Computed values

1. Hf2Au2Zn15 in R-3m: r²SCAN average volume per atom 15 Å³ per atom
2. Ta2PdSe2S4 in C2/m, No. 12: r2SCAN+rVV10 C_abs/V of a small sphere in water (400–700 nm) 7.7 μm²/μm³, C_abs/V of a small sphere in water (700–1350 nm) 4.4 μm²/μm³
3. C8H5Cl2NO in P2_1/c, No. 14: r2SCAN+rVV10 energy separation ΔE to the next valence band 0.00 eV
4. Sr2PdPtGe6 in Amm2: MACE-MPA-0 (machine-learned potential) (remark: without LO-TO splitting) highest-frequency Γ mode without LO–TO splitting 208 cm^-1
5. MgCu2SiSeTe3 in Cm, No. 8, ε_biax = +0.75% in the (001) plane: HSE06 wavenumber of the lowest-lying optical phonon at the Brillouin zone centre (negative if imaginary) 52.70 cm^-1
6. Cu3Au-type CrPt3, (110)-plane biaxial strain: +2.25%, cell clamped out of plane: MS2 density of states within about 0.2 eV of the Fermi energy 1.116 states/eV per atom, average v_F 2.891 10⁵ m/s, DOS spin polarization near E_F 49.45 %, maximum local spin moment 2.861 μB, total energy per atom referenced to zero strain 26.55 meV atom⁻¹, mean biaxial stress (tension positive) 12.25 GPa [expt.: unstrained CrPt3 (Pm-3m): ordered moment 2.22 μB (for Cr, 300 K, ordered alloy)]
7. weberite-type Y3TaO7 in C222_1, No. 20: r²SCAN slope of ω(P) for the highest-energy phonon 3.6 cm-1/GPa, mode Grüneisen parameter γ of the highest optical phonon 0.56, modulus of volume elasticity 141 GPa
8. P21/m MoTe2(001) on I41/amd HfSiO4(100): r2SCAN+rVV10 with HSE06 band edges (remark: this method failed a lab check: a barrier's change between two metals on one substrate) electron barrier height 2.87 eV, hole barrier height 4.42 eV
9. Na3SnSi3O9F in C2/m, No. 12: r²SCAN EFG V_zz (Sn) 3.80 ×10²¹ V/m², tin electric field gradient (EFG) asymmetry parameter 0.15, EFG V_zz (F) -0.86 ×10²¹ V/m², fluorine electric field gradient (EFG) asymmetry parameter 0.66
10. RhIr in C2/m, No. 12: r²SCAN Fermi-level density of states g(E_F) in the presence of SOC 0.96 per eV per atom, atomisation energy per atom including spin-orbit effects 5.86 eV per atom
11. LuTa7O19 in P-6c2: HSE06 calculated E_g (direct) 4.87 eV, calculated E_g^SOC 4.67 eV, calculated minimum direct band gap with spin-orbit coupling 4.77 eV
12. V7Ge in Pm-3, No. 200: r²SCAN unscreened intraband plasma energy 2.68 eV, lowest plasmon energy ħω_pl 21.41 eV, negative of the ratio of the real to the imaginary part of the permittivity at 633 nm 0.10, solar-weighted absorptance of an optically thick sample 35 %, daylight transmittance of a 10 nm film 16 %, average interband ε₂ between 800 and 2500 nm 72
13. Ba2ZnV2O8 in P21/c: PBEsol enthalpy of formation -2.7 eV per atom
14. ScBr2I in C2/m, +2.4% biaxial strain in the (001) plane: HSE06+BSE lowest direct exciton binding energy 1.228 eV, optical gap (lowest bright exciton) 2.745 eV, BSE refractive index at 589 nm 2.337
15. YHf3N in Pm-3m, No. 221: r²SCAN bulk modulus B 123 GPa
16. KTlS2 in P-6m2, No. 187: PET-OMat-S (machine-learned potential) wavenumber of the lowest-lying optical phonon at the Brillouin zone centre (negative if imaginary) 55.21 cm^-1
17. AgCd2InS4 in I-42m, No. 121, Cd-site vacancy, at the allowed chemical potentials that minimize its formation energy: r2SCAN+rVV10 with HSE06 band edges (remark: further charges may be stable) defect formation energy at the valence band maximum (q = +2) 1.94 eV, defect formation energy at the valence band maximum (q = 0) 2.54 eV, defect formation energy at the valence band maximum (q = -1) 2.83 eV, defect formation energy at the valence band maximum (q = -2) 3.76 eV
18. Cs2PuO2Br4 in C2/m, No. 12: HSE06 calculated band gap E_g 2.0 eV
19. Ir2HgGa in P4/mmm, No. 123: PBEsol average volume per atom 15 Å³ per atom
20. Sc2VNi9 in P4/mmm, No. 123: r²SCAN magnetic moment 0.0 Bohr magnetons per atom
21. cubic ZnS, ε_biax = +2% in the (110) plane: MS-PBEl calculated band gap E_g 2.3 eV [expt.: unstrained ZnS (zincblende, F-43m): band gap 3.54 eV (300 K, direct)]
22. Bi4P4Te3S in Pm, No. 6: BEEF-vdW (remark: doubtful: it includes the strain energy of another functional's geometry) excess enthalpy over a mechanical mixture of Pnma BiPTe and Pnma BiPS 11.60 meV atom⁻¹
23. Ni1.5Fe1.5P in I-4, random alloy: r²SCAN average volume per atom 11 Å³ per atom
24. Cs6HoS4 in P6_3mc, No. 186: r2SCAN+rVV10 (remark: 4f levels left out) density 4.06 g/cm³